## Fe₂VAl (Fm3̄m, cubic)
r2SCAN, Reuss's bound at 300 K results
bulk modulus (Reuss bound) at 300 K calculated with r²SCAN: 232.1 GPa

## BiCdO₃ (R3, rhombohedral)
r2SCAN, Reuss's bound at 300 K results
bulk modulus (Reuss bound) at 300 K calculated with r²SCAN: 106.1 GPa

## PuFeAl2 (Cmcm)
r2SCAN, Reuss's bound at 300 K results
bulk modulus (Reuss bound) at 300 K calculated with r²SCAN: 83.3 GPa